{"formula": "In2TeSe", "sg": "P-6m2, hexagonal", "case": "calculated at 600 K", "xc": "r²SCAN+rVV10", "lattice heat conductivity [W/mK]": 2.3, "phonon thermal conductivity of the isotopically pure crystal [W/mK]": 2.3, "lattice thermal conductivity at a grain size of 100 nm [W/mK]": 1.6, "lattice thermal diffusivity [mm²/s]": 1.8, "heat capacity at constant volume (C_v) [MJ/(m³ K)]": 1.27, "specific-heat-weighted anharmonic phonon linewidth in percent of frequency": 2.7}
{"formula": "Ca3Al2N4", "sg": "C2/c, monoclinic", "case": "aluminum vacancy", "xc": "r²SCAN with HSE06 band edges", "free-to-bound emission linewidth at 300 K (electron capture in charge state -2) [eV]": 0.53}
{"formula": "Bi2MnSnO6", "sg": "R3, rhombohedral", "xc": "r²SCAN+SOC", "MAE per unit volume [MJ/m³]": 0.029, "MAE [meV per magnetic atom]": 0.025}
{"formula": "Sr2NiPd3Sb4", "sg": "P-4m2, tetragonal", "xc": "r²SCAN", "Sr 4d projected DOS at the Fermi level (states/eV per Sr atom)": 0.35, "Ni 3d projected DOS at the Fermi level (states/eV per Ni atom)": 0.88, "Pd 4d projected DOS at the Fermi level (states/eV per Pd atom)": 0.25, "Sb 5s projected DOS at the Fermi level (states/eV per Sb atom)": 0.049, "Sb 5p projected DOS at the Fermi level (states/eV per Sb atom)": 0.44}